Calculated properties

Crystal  Symmetry  Case  Method  Result
Sc6Au5In  Immm  -  r2SCAN  energy above hull 14 meV/atom; cohesive energy 4.44 eV/atom; states at Fermi level 0.59 per eV per atom; unenhanced Sommerfeld coefficient 16.7 mJ/(mol K²); density 9.55 g/cm³; formation energy with spin-orbit coupling -0.827 eV/atom
V5S4Se6  P3m1  on the lattice of Sn5S4Se6  PBEsol+DMFT  electronic heat capacity coefficient γ 312.3 mJ/(mol K²)
Sr2Ag2ZrS5  C2/m  -  r2SCAN, harmonic, at constant volume  harmonic heat capacity at 298 K by r2SCAN 235 J/(mol K)
CaMgS2  -  (001) surface slab, ca. 8 Å thick, in the ordered crystal's own setting, outermost Mg sites occupied by Cu  PBEsol+DMFT  electronic heat capacity coefficient γ 4.372 mJ/(mol K²)
Zr2MoIn  P4/mmm  -  r2SCAN, harmonic, at constant volume  harmonic heat capacity at 298 K by r2SCAN 95.2 J/(mol K)
LuHf3Be4Ge3Si  P-6m2  -  r2SCAN, harmonic  ratio of the lowest phonon gap's upper edge to its lower (1 if there is no gap) by r2SCAN 1.12; zero-point energy by r2SCAN 54.5 meV per atom; vibrational entropy at 298 K by r2SCAN 296 J/(mol K)
rock-salt SnAs  -  -  PET-OMAD-S (machine-learned potential)  mean linear thermal expansion coefficient at 300 K 18.85 10⁻⁶/K; mean Grüneisen parameter at 300 K 2.252; heat capacity at constant pressure at 300 K 50.64 J/(mol K); entropy at 298.15 K 86.56 J/(mol K)
La3IrAu  P-1  -  r2SCAN  energy above hull 61 meV/atom; cohesive energy 5.19 eV/atom; states at Fermi level 0.73 per eV per atom; unenhanced Sommerfeld coefficient 8.55 mJ/(mol K²); density 9.08 g/cm³; formation energy with spin-orbit coupling -0.715 eV/atom
ZrNbC2  P4/nmm  -  r2SCAN, harmonic  ratio of the lowest phonon gap's upper edge to its lower (1 if there is no gap) by r2SCAN 1.33; zero-point energy by r2SCAN 68.2 meV per atom; vibrational entropy at 298 K by r2SCAN 73.6 J/(mol K)
ScZrRu  Cmcm  -  r2SCAN  energy above hull 37 meV/atom; cohesive energy 5.80 eV/atom; states at Fermi level 0.66 per eV per atom; unenhanced Sommerfeld coefficient 4.68 mJ/(mol K²); density 6.88 g/cm³
Li3Pu2HfSe6  C2/m  -  r2SCAN  energy above hull 31 meV/atom; cohesive energy 4.39 eV/atom; states at Fermi level 0.55 per eV per atom; unenhanced Sommerfeld coefficient 15.6 mJ/(mol K²); density 6.90 g/cm³; formation energy with spin-orbit coupling -1.636 eV/atom
Ta10Nb3  P-1  -  PBEsol+DMFT  electronic heat capacity coefficient γ 44.63 mJ/(mol K²)